Simulation summary

r2SCAN+rVV10 run on CrSiTe4 in C2/m finished: energy above the convex hull = 93 meV/atom, cohesive energy = 3.28 eV/atom, N(E_F) = 0.28 per eV per atom, unrenormalized Sommerfeld coefficient γ_0 = 4.02 mJ/(mol K²), density ρ = 6.17 g cm⁻³, formation energy with SOC = -0.181 eV/atom
r2SCAN+rVV10 run on Ba6AuI3Br2 in C2/m finished: energy above the convex hull = 36 meV/atom, cohesive energy = 3.59 eV/atom, N(E_F) = 0.57 per eV per atom, unrenormalized Sommerfeld coefficient γ_0 = 16.2 mJ/(mol K²), density ρ = 5.47 g cm⁻³, formation energy with SOC = -1.548 eV/atom
DFT (r2SCAN) run on Pt2Ag3Au3 in Pmmm finished: energy above the convex hull = 42 meV/atom, cohesive energy = 3.81 eV/atom, N(E_F) = 0.30 per eV per atom, unrenormalized Sommerfeld coefficient γ_0 = 5.60 mJ/(mol K²), density ρ = 16.09 g cm⁻³, formation energy with SOC = -0.022 eV/atom
DFT (r2SCAN) run on HfZr2Ni2Pt2As4 in Pm finished: energy above the convex hull = 90 meV/atom, cohesive energy = 5.41 eV/atom, N(E_F) = 0.26 per eV per atom, unrenormalized Sommerfeld coefficient γ_0 = 6.8 mJ/(mol K²), density ρ = 10.28 g cm⁻³, formation energy with SOC = -0.866 eV/atom
DFT (r2SCAN) run on Ta2CuZn3 in P6_3/mmc finished: energy above the convex hull = 40 meV/atom, cohesive energy = 4.13 eV/atom, N(E_F) = 0.82 per eV per atom, unrenormalized Sommerfeld coefficient γ_0 = 11.52 mJ/(mol K²), density ρ = 12.05 g cm⁻³, formation energy with SOC = -0.098 eV/atom
r2SCAN+rVV10 run on K3NaU2Se6 in C2/m finished: energy above the convex hull = 0.0 meV/atom, cohesive energy = 4.27 eV/atom, N(E_F) = 0.18 per eV per atom, unrenormalized Sommerfeld coefficient γ_0 = 5.0 mJ/(mol K²), density ρ = 5.14 g cm⁻³, formation energy with SOC = -1.601 eV/atom
DFT (r2SCAN) run on Zr2Cu2In in P42/mnm finished: energy above the convex hull = 0.0 meV/atom, cohesive energy = 4.66 eV/atom, N(E_F) = 0.41 per eV per atom, unrenormalized Sommerfeld coefficient γ_0 = 4.80 mJ/(mol K²), density ρ = 7.90 g cm⁻³
DFT (r2SCAN) run on NiIr5Ga6 in P2/m finished: energy above the convex hull = 30 meV/atom, cohesive energy = 5.19 eV/atom, N(E_F) = 0.29 per eV per atom, unrenormalized Sommerfeld coefficient γ_0 = 8.3 mJ/(mol K²), density ρ = 14.59 g cm⁻³, formation energy with SOC = -0.387 eV/atom
r2SCAN+rVV10 run on AgCuHgSnTe4 in I-4 finished: energy above the convex hull = 10 meV/atom, cohesive energy = 2.85 eV/atom, N(E_F) = 0.02 per eV per atom, unrenormalized Sommerfeld coefficient γ_0 = 0.48 mJ/(mol K²), density ρ = 6.61 g cm⁻³, formation energy with SOC = -0.154 eV/atom
DFT (r2SCAN) run on Ca2TiNbN4 in P2/m finished: energy above the convex hull = 38 meV/atom, cohesive energy = 5.81 eV/atom, N(E_F) = 0.24 per eV per atom, unrenormalized Sommerfeld coefficient γ_0 = 4.56 mJ/(mol K²), density ρ = 4.87 g cm⁻³
DFT (r2SCAN) run on Sc4Ni2InSi4 in C2/m finished: energy above the convex hull = 0.0 meV/atom, cohesive energy = 5.06 eV/atom, N(E_F) = 0.31 per eV per atom, unrenormalized Sommerfeld coefficient γ_0 = 8.1 mJ/(mol K²), density ρ = 4.81 g cm⁻³
DFT (r2SCAN) run on YAgIn in Pnma finished: energy above the convex hull = 14 meV/atom, cohesive energy = 3.63 eV/atom, N(E_F) = 0.45 per eV per atom, unrenormalized Sommerfeld coefficient γ_0 = 3.15 mJ/(mol K²), density ρ = 7.32 g cm⁻³